Calculated properties

| Compound | Symmetry | Method | Result |
|---|---|---|---|
| WP | P-6m2 | DFT (PBEsol) | conventional cell volume (Z = 1) 28.55 Å³; volume per atom 14.28 Å³ |
| O4PbW | P3121 | DFT (PBE) | conventional cell volume 403.2 Å³; number of atoms in the cell 18 |
| Pb3Si2C | I-4m2 | SevenNet-l3i5 (machine-learned potential) | unit cell volume (12 atoms) 327.1 Å³ |
| CrMoRu6 | P-6m2 | SevenNet-l3i5 (machine-learned potential) | volume of the conventional unit cell (Z = 1) 111.8 Å³ |
| CrGeKS3 | P21/m | DFT (r2SCAN) | unit-cell volume 273.8 Å³; number of formula units Z 2; volume per atom 22.82 Å³ |
| Hf2BiS | P-6m2 | DFT (r2SCAN) | unit cell volume 82.08 Å³; number of formula units Z 1 |
| CdNi2Sr | R-3m | MACE-MPA-0 (machine-learned potential) | unit cell volume (hexagonal axes, Z = 3) 266.3 Å³ |
| Ir | Im-3m | DFT (PBE) | cell volume 30.22 Å³; number of atoms in the cell 2 |
| B4WZr | P-6m2 | DFT (PBE) | volume of the unit cell (Z = 2) 121.2 Å³; volume per atom 10.10 Å³ |
| AlB2-type NbB2 | P6/mmm | PET-OMAD-S (machine-learned potential) | unit cell volume (3 atoms) 27.33 Å³; volume per atom 9.111 Å³ |
| P4Se3 | R-3m | r2SCAN+rVV10 | cell volume (hexagonal axes) 432.3 Å³; number of formula units Z 3 |
| H-BNdO3 | - | DFT (r2SCAN) | unit cell volume (Z = 4) 244.4 Å³ |